Calculated properties

| Compound | Space group | Method | Result |
|---|---|---|---|
| Li2Cd2PCl3 | P-4m2 | r²SCAN+rVV10 | unit-cell volume (8 atoms) 183.1 Å³ |
| SrHgC<sub>4</sub> | P6/mmm, #191 | r²SCAN+rVV10 | unit cell volume 187.4 Å³; number of atoms in the cell 12; volume per atom 15.62 Å³ |
| barium azide | P6<sub>3</sub>/m, #176 | PBEsol | unit cell volume (14 atoms) 335.7 Å³ |
| Fe<sub>2</sub>TeS<sub>6</sub> | P4<sub>2</sub>/mnm, #136 | PET-OMat-S (machine-learned potential) | cell volume 341.5 Å³; number of formula units Z 2 |
| SrPtSi<sub>3</sub> | I4mm, #107 | AM05 | volume of the conventional unit cell (Z = 2) 182.1 Å³ |
| B<sub>2</sub>S<sub>2</sub>O<sub>9</sub> | C2, #5 | r²SCAN+D3(BJ) | unit cell volume 272.0 Å³; number of atoms in the cell 26 |
| ZnGa<sub>2</sub> | I4/mcm, #140 | PET-OMAD-S (machine-learned potential) | unit cell volume 200.4 Å³; number of formula units Z 4 |
| TaCuZn<sub>2</sub> | P4mm, #99 | r²SCAN | unit cell volume 56.84 Å³; number of atoms in the cell 4 |
| Ca2Os2O7 | C2 | r²SCAN | unit-cell volume (Z = 12) 1614 Å³ |
| A15 Mo<sub>3</sub>Ga | Pm-3n, #223 | vdW-DF-cx | volume of the unit cell (8 atoms) 119.2 Å³; volume per atom 14.90 Å³ |
| CsRbLi<sub>3</sub>I<sub>5</sub> | Cm, #8 | HSE06 | unit cell volume 771.5 Å³; number of formula units Z 2 |
| TlPb2InSe4 | Cmmm | r²SCAN | unit cell volume 455.4 Å³; number of atoms in the cell 16; volume per atom 28.46 Å³ |
| SrPtTeO<sub>6</sub> | P312, #149 | vdW-DF3-opt1 | cell volume V (Z = 1) 127.7 Å³; volume per atom 14.19 Å³ |
| cubic BaF2 | Fm-3m | r²SCAN | unit-cell volume 237.7 Å³; number of atoms in the cell 12; volume per atom 19.81 Å³ |
| P<sub>4</sub>Se<sub>2</sub>S<sub>8</sub> | I4<sub>1</sub>/amd, #141 | r²SCAN | cell volume V (56 atoms) 1677 Å³ |
| hydrogen fluoride | Cmc2<sub>1</sub>, #36 | r²SCAN+rVV10 | volume of the unit cell (8 atoms) 65.52 Å³; volume per atom 8.190 Å³ |